We ran DFT-r2SCAN on orthorhombic Y$_{6}$Co$_{2}$In (Immm) and found that its density is 5.47 g/cm³, its energy above competing phases is 13 meV/atom, its cohesive energy is 4.29 eV/atom and its states at Fermi level is 0.67 per eV per atom.